Simulation summary

1. Ca5Pa3N8 in R-3m: r²SCAN product of resistivity and electron mean free path along the least favourable axis 50.3 ×10⁻¹⁶ Ω m², spin polarization of the current 20 %
2. NbPd4 in I4/m, -1.5% biaxial (001) strain at constant perpendicular cell length: PET-OMat-S (machine-learned potential) lowest optical phonon frequency at Γ (imaginary shown as negative) 135.8 cm^-1
3. TaB2 (10-12) (P6/mmm)/CdSnP2 (101) (I-42d) interface: r²SCAN+rVV10 (remark: this method failed a lab check: work of separation) interfacial work of separation 2.44 J/m^2
4. BrInTe in P21/c, hole carriers: r²SCAN + SOC max. power factor/τ (T = 300 K) 3.8 ×10¹⁰ W/(m K² s), max. power factor/τ (T = 600 K) 9.9 ×10¹⁰ W/(m K² s), max. power factor/τ (T = 900 K) 16 ×10¹⁰ W/(m K² s)
5. CeO5W in C2/c: r²SCAN + SOC spin-splitting energy ΔE (VB) 0.00 meV, valence-band spin-splitting strength αv 0.00 eV Å, CB spin splitting 0.00 meV, CB spin-splitting coefficient α 0.00 eV Å
6. C2MgSi2 in R-3m: HSE06 calculated Eg^dir 3.21 eV
7. Ba5Bi2P in P-1, Se_P defect, 1 in every 4 substituted: r²SCAN ΔE_sub -1.48 eV
8. Br4CdCsK in P21/m: r²SCAN+rVV10 electron effective mass along b 0.42 m_e, effective electron mass at 8° to the ab-plane normal 0.45 m_e, effective mass of electrons at an angle of 8° to the crystallographic a axis 0.49 m_e
9. As4Ga2Sr3 in C2/m, uniaxial [010] strain of +1%: AM05 density of states within about 0.2 eV of the Fermi energy 0.081 states/eV per atom
10. Cl8Ga2Sr in P2/c: r²SCAN+rVV10 shifted to the HSE06 gap n(0) 1.71, high-frequency dielectric constant 2.92, refractive index n (λ = 589 nm) 1.73, double refraction at long wavelengths 0.025, birefringence (λ = 589 nm) 0.027, Abbe number 44
11. amorphous B75N16C9 at 2.434 g/cm³: r²SCAN+rVV10 (remark: a learned potential made the glass) Young's modulus of elasticity 338.061 GPa, mean number of nearest neighbours 4.657, mean bond length 1.697 Å, formation energy per atom -0.087 eV per atom, pressure -2.839 GPa
12. fluorite CaF2, nearest-neighbor F_i–O_F pair: PBE0 (remark: O_F–F_i(+1) has rearranged away from the named sites; the host may rearrange around O_F(+1)) association energy (positive means attraction) for (O_F-F_i)^+ formed from O_F^+ + F_i^0 1.59 eV